Q: What does r2SCAN+rVV10 give for As2 Ca3 (R-3c, rhombohedral)?
A: The conventional cell volume (hexagonal axes) is 922.2 Å³ and the number of formula units Z is 6.

Q: What does r2SCAN+D4 give for Bi1 Ge3 Te2 (R-3m, rhombohedral)?
A: The unit cell volume (hexagonal axes) is 1059 Å³ and the number of atoms in the cell is 36.